First-principles data

formula; symmetry; theory; result
HfZn17Zr; R3m; r2SCAN; resistivity times mean free path along worst axis 24.0 ×10⁻¹⁶ Ω m²
AlCaGaZn2; I-4m2; r2SCAN; resistivity times mean free path along worst axis 13.2 ×10⁻¹⁶ Ω m²
Al2Sc5Te2; Cmce; r2SCAN; "resistivity times mean free path along worst axis 47.1 ×10⁻¹⁶ Ω m²; spin polarisation of current 22 %"
Mn4S8Y; R-3m; r2SCAN; "resistivity times mean free path along worst axis 51.5 ×10⁻¹⁶ Ω m²; spin polarisation of current 90 %"